YSc5Al6 (Immm); r²SCAN; states at the Fermi level per eV per atom of its element (Y 4d) 0.44; states at the Fermi level per eV per atom of its element (Sc 3d) 0.52; states at the Fermi level per eV per atom of its element (Al 3p) 0.097
Ba2PdZn2 (C2/m); r²SCAN; states at the Fermi level per eV per atom of its element (Ba 5d) 0.85; states at the Fermi level per eV per atom of its element (Pd 4d) 0.11; states at the Fermi level per eV per atom of its element (Zn 3d) 0.005
Zr5Te (C2/m); r²SCAN; states at the Fermi level per eV per atom of its element (Zr 4d) 0.96; states at the Fermi level per eV per atom of its element (Te 5s) 0.029; states at the Fermi level per eV per atom of its element (Te 5p) 0.087
Pu3BiH3 (Pm-3n); r²SCAN; states at the Fermi level per eV per atom of its element (Pu 6d) 0.20; states at the Fermi level per eV per atom of its element (Pu 5f) 2.07; states at the Fermi level per eV per atom of its element (Bi 6s) 0.005; states at the Fermi level per eV per atom of its element (Bi 6p) 0.086; states at the Fermi level per eV per atom of its element (H 1s) 0.006